Calculated properties

| compound | symmetry | theory | result |
|---|---|---|---|
| InAlB2N4 | Pm, monoclinic | r²SCAN | volume of the conventional unit cell 72.44 Å³; number of formula units Z 1 |
| fluorite CdF2 | Fm-3m, cubic | r2SCAN, at 300 K with vibrations | volume of the conventional unit cell (Z = 4) 159.6 Å³ |
| Li3FePtO5 | C2/m, monoclinic | r2SCAN+U | volume of the conventional unit cell 372.0 Å³; number of atoms in the cell 40 |
| ScPt5Si | P4/mmm, tetragonal | PBEsol | volume of the conventional unit cell (Z = 1) 107.8 Å³; volume per atom 15.40 Å³ |